| crystal | space group | method | result |
|---|---|---|---|
| SnF3 | R-3 | HSE06 | theoretical electronic band gap 4.44 eV |
| KP | P212121 | r²SCAN | E_f -0.56 eV per atom |